{"compound": "Ag₁.₉₁₇Cu₁.₀₈₃AsS₄", "space_group": "Pmn2₁", "system": "disordered solid solution", "method": "HSE06", "calculated band gap [eV]": 1.22}
{"compound": "I-42d CdSiAs2(101) on I-42d MgSiAs2(101), fit 2", "method": "r²SCAN+rVV10 with dielectric-dependent hybrid r²SCAN band edges", "remark": "not checked against measurements", "valence offset (film less substrate) [eV]": 0.46, "conduction offset (film less substrate) [eV]": 0.03}
{"compound": "CaAcCr₂O₈", "space_group": "I4̄m2", "method": "r²SCAN+U", "largest spin moment within a sphere [μB]": 0.70}
{"compound": "Mg₂Zn₆S₅Se₃", "space_group": "P3m1", "system": "Al_{Zn} center (site 3 of 6), sublattice concentration 1/18", "method": "PBEsol", "substitution energy [eV]": 0.95}
{"compound": "BaCuF₅", "space_group": "Immm", "method": "r²SCAN shifted to the HSE06 gap", "refractive index at 589 nm (along a)": 1.50, "refractive index at 589 nm (along b)": 1.85, "refractive index at 589 nm (along c)": 1.86}
{"compound": "α-alumina", "system": "Va_{O}–Cl_{O} complex", "method": "HSE06", "remark": "the host may rearrange around Cl_O–v_O(-1)", "net spin moment (charge -1) [μB]": 0}
{"compound": "RbAuF₆", "space_group": "R3̄", "system": "+1% equibiaxial strain in (0001), other strain components zero", "method": "HSE06", "shortest distance from Rb to its first shell of neighbours [Å]": 3.072, "longest distance from Rb to its first shell of neighbours [Å]": 3.138}
{"compound": "SrGe2VO7", "space_group": "C2", "method": "r²SCAN+U", "volume [Å³ per atom]": 12.6}
{"compound": "Zr3HfCN3", "space_group": "P4/mmm", "method": "v2-sregTM", "density of states within about 0.2 eV of the Fermi level [states/eV per atom]": 0.297}
{"compound": "RbTl(SO₄)₂", "space_group": "R32", "system": "n-type carriers", "method": "r²SCAN+SOC", "Seebeck coefficient at 900 K (doping 1e+18 per cm³) [μV/K]": -701, "Seebeck coefficient at 900 K (doping 1e+19 per cm³) [μV/K]": -503, "Seebeck coefficient at 900 K (doping 1e+20 per cm³) [μV/K]": -305, "Seebeck coefficient at 900 K (doping 1e+21 per cm³) [μV/K]": -112}
{"compound": "K2Ag2TiS4", "space_group": "C222", "method": "r²SCAN+rVV10 shifted to the HSE06 gap", "calculated onset above band gap [eV]": 0.48, "onset of direct absorption at 10 per μm [eV]": 3.39, "direct absorption at 589 nm [per μm]": 0.00, "efficiency of an ideal solar cell 0.5 μm thick by direct absorption [%]": 4.7}
{"compound": "Al₂Se₃ (aluminum selenide)", "space_group": "Imm2", "method": "PBEsol", "bulk modulus [GPa]": 31}